| formula | symmetry | case | functional | trap level Et − Ev (0/+) [eV] | trap depth Ec − Et (0/+) [eV] | trap level Et − Ev (-/0) [eV] | trap depth Ec − Et (-/0) [eV] |
|---|---|---|---|---|---|---|---|
| IrSb2 (iridium antimonide) | P2_1/c | vacancy on the iridium sublattice | r2SCAN with HSE06 band edges | 0.32 | 0.44 | 0.47 | 0.29 |